According to PBEsol+DMFT, 1T-VSe2 [P-3m1] (at 0.5 GPa) has a γ of 11.895 mJ/(mol K²).
According to PBEsol, Mg2C3 [C2/m] has a lowest ω_opt(Γ) (< 0 if imaginary) of 229.8 cm-1, an average linear thermal expansion coefficient at 300 K of 11.15 ppm/°C, a Gruneisen gamma at 300 K of 1.402, a Cp at 300 K of 87.80 J/(mol K) and a third-law entropy at 298.15 K of 76.00 J/(mol K).
At the PET-OMAD-S (machine-learned potential) level, MgZrPdAg [F-43m] shows a lowest ω_opt(Γ) (< 0 if imaginary) of 85.73 cm-1, an average linear thermal expansion coefficient at 300 K of 14.10 ppm/°C, a Gruneisen gamma at 300 K of 2.099, a Cp at 300 K of 97.68 J/(mol K) and a third-law entropy at 298.15 K of 154.60 J/(mol K).
According to PBEsol, cubic intermetallic PtIn₂ [Fm3̄m, No. 225] has an average linear thermal expansion coefficient at 300 K of 11.14 ppm/°C, a Gruneisen gamma at 300 K of 1.942, a Cp at 300 K of 75.18 J/(mol K) and a third-law entropy at 298.15 K of 128.40 J/(mol K).
According to r2SCAN, orthorhombic intermetallic Ti₃V₃Ga₂ [Pmm2, No. 25] has an energy above the convex hull of 47 meV atom⁻¹, an atomization energy per atom of 4.51 eV atom⁻¹, a N(EF) of 0.85 per eV per atom, a Sommerfeld parameter γ from the bare DOS at EF of 16.00 mJ/(mol K²) and a crystallographic density Dx of 5.96 g/cm^3.
At the PBEsol+DMFT level, PtPdNi4 [F-43m] shows a γ of 144.48 mJ/(mol K²).
At the r2SCAN level, Ba(BF4)2 [C2/m] shows a vibrational entropy at 50 K of 34 J/(mol K), a vibrational entropy at 100 K of 94 J/(mol K), a vibrational entropy at 200 K of 186 J/(mol K), a vibrational entropy at 298 K of 255 J/(mol K), a vibrational entropy at 600 K of 408 J/(mol K) and a vibrational entropy at 1000 K of 537 J/(mol K).
At the r2SCAN level, orthorhombic intermetallic Sc₁₃Hf₃ [Amm2, No. 38] shows an energy above the convex hull of 15 meV atom⁻¹, an atomization energy per atom of 4.45 eV atom⁻¹, a N(EF) of 0.81 per eV per atom, a Sommerfeld parameter γ from the bare DOS at EF of 30.6 mJ/(mol K²), a crystallographic density Dx of 4.79 g/cm^3 and a formation energy per atom including spin-orbit coupling of 0.011 eV atom⁻¹.
According to r²SCAN+rVV10, AgPb2Br5 [C2/c] has a vibrational entropy at 50 K of 105.6 J/(mol K), a vibrational entropy at 100 K of 214.4 J/(mol K), a vibrational entropy at 200 K of 344.0 J/(mol K), a vibrational entropy at 298 K of 421.6 J/(mol K), a vibrational entropy at 600 K of 560.0 J/(mol K) and a vibrational entropy at 1000 K of 661.6 J/(mol K).
At the r²SCAN+rVV10 level, monoclinic yttrium zinc selenide (Y₄ZnSe₂) [C2/m, No. 12] shows an energy above the convex hull of 106 meV atom⁻¹, an atomization energy per atom of 4.70 eV atom⁻¹, a N(EF) of 0.60 per eV per atom, a Sommerfeld parameter γ from the bare DOS at EF of 9.94 mJ/(mol K²) and a crystallographic density Dx of 5.31 g/cm^3.
According to r²SCAN+rVV10, harmonic, at constant volume, monoclinic tantalum antimonide (TaSb₂) [C2/m, No. 12] (element: Sb) has a CV(298 K) from r2SCAN harmonic phonons of 71.7 J/(mol K).
According to r²SCAN+rVV10, trigonal mercury tin selenide (HgSnSe) [P3m1, No. 156] has an energy above the convex hull of 82 meV atom⁻¹, an atomization energy per atom of 2.54 eV atom⁻¹, a N(EF) of 0.13 per eV per atom, a Sommerfeld parameter γ from the bare DOS at EF of 0.90 mJ/(mol K²), a crystallographic density Dx of 8.02 g/cm^3 and a formation energy per atom including spin-orbit coupling of -0.223 eV atom⁻¹.
According to r2SCAN, orthorhombic palladium telluride (Pd₂Te) [Pnma, No. 62] has an energy above the convex hull of 30 meV atom⁻¹, an atomization energy per atom of 3.80 eV atom⁻¹, a N(EF) of 0.49 per eV per atom, a Sommerfeld parameter γ from the bare DOS at EF of 3.45 mJ/(mol K²), a crystallographic density Dx of 9.89 g/cm^3 and a formation energy per atom including spin-orbit coupling of -0.300 eV atom⁻¹.
At the r2SCAN level, V5WCr6 [Cmmm] shows an energy above the convex hull of 56 meV atom⁻¹, an atomization energy per atom of 4.32 eV atom⁻¹, a N(EF) of 0.84 per eV per atom, a Sommerfeld parameter γ from the bare DOS at EF of 23.6 mJ/(mol K²), a crystallographic density Dx of 8.05 g/cm^3 and a formation energy per atom including spin-orbit coupling of 0.039 eV atom⁻¹.
At the r2SCAN level, orthorhombic intermetallic BaMg₂In [Cmcm, No. 63] shows an energy above the convex hull of 58 meV atom⁻¹, an atomization energy per atom of 2.24 eV atom⁻¹, a N(EF) of 0.65 per eV per atom, a Sommerfeld parameter γ from the bare DOS at EF of 6.12 mJ/(mol K²) and a crystallographic density Dx of 3.87 g/cm^3.
At the r2SCAN level, tetragonal intermetallic Sc₄Rh [I4/m, No. 87] shows an energy above the convex hull of 46 meV atom⁻¹, an atomization energy per atom of 4.72 eV atom⁻¹, a N(EF) of 0.79 per eV per atom, a Sommerfeld parameter γ from the bare DOS at EF of 9.35 mJ/(mol K²) and a crystallographic density Dx of 4.35 g/cm^3.